Computed values

We ran r2SCAN+rVV10 on NbAg2CsCl8 (space group P-1) and found that its energy above the convex hull is 91 meV/atom, its cohesive energy is 3.40 eV per atom and its ρ_calc is 3.49 g/cm³. When Tl3La2TbS6 (space group C2/m) is calculated with r2SCAN+rVV10 (remark: 4f levels left out), the energy above the convex hull is 13 meV/atom, the ρ_calc is 6.17 g/cm³ and the formation energy with SOC is -1.697 eV per atom. We ran r²SCAN on ZnBiAgF6 (space group P-31c) and found that its energy above the convex hull is 95 meV/atom, its cohesive energy is 3.52 eV per atom, its ρ_calc is 5.99 g/cm³ and its formation energy with SOC is -2.131 eV per atom. When Li2HfS3 (space group C2/m) is calculated with r²SCAN, the energy above the convex hull is 0.0 meV/atom, the cohesive energy is 4.80 eV per atom, the ρ_calc is 4.49 g/cm³ and the formation energy with SOC is -1.737 eV per atom. We ran r²SCAN on ScAgBaS3 (space group Pnma) and found that its energy above the convex hull is 22 meV/atom, its cohesive energy is 4.75 eV per atom and its ρ_calc is 4.61 g/cm³. We ran r²SCAN on Cs2LiH3 (space group Cmcm) and found that its energy above the convex hull is 23 meV/atom, its cohesive energy is 1.97 eV per atom and its ρ_calc is 3.15 g/cm³. We ran r2SCAN+rVV10 on PaTlRbCl6 (space group P-31c) and found that its energy above the convex hull is 43 meV/atom, its cohesive energy is 4.05 eV per atom, its ρ_calc is 3.91 g/cm³ and its formation energy with SOC is -2.041 eV per atom. We ran r²SCAN on TaSnBiO6 (space group P-31c) and found that its energy above the convex hull is 87 meV/atom, its cohesive energy is 5.55 eV per atom, its ρ_calc is 8.15 g/cm³ and its formation energy with SOC is -2.089 eV per atom. When CaBa4S5 (space group R-3m) is calculated with r2SCAN+rVV10, the energy above the convex hull is 33 meV/atom, the cohesive energy is 5.07 eV per atom and the ρ_calc is 4.08 g/cm³. We ran r2SCAN+rVV10 on ErDy3Na4Se8 (space group R-3m) and found that its energy above the convex hull is 0.0 meV/atom and its ρ_calc is 5.75 g/cm³. When Tc2NiO8 (space group C2/m) is calculated with r2SCAN+U+rVV10, the energy above the convex hull is 142 meV/atom and the ρ_calc is 3.91 g/cm³. When UCaSr2P4 (space group P2/m) is calculated with r2SCAN+rVV10, the energy above the convex hull is 86 meV/atom, the cohesive energy is 4.51 eV per atom, the ρ_calc is 4.70 g/cm³ and the formation energy with SOC is -1.249 eV per atom.